First-principles data

- SrY2RhO6 (P21/c), (010) surface, ending in O over O, O and Y: DFT-r2SCAN O surface-atom displacement along the outward normal, referenced to the slab center -0.67 Å
- Be₂PN₃ (Cmc2₁), (100) surface, top layer Be, then N: DFT-r2SCAN Be surface-atom displacement along the outward normal, referenced to the slab center -0.23 Å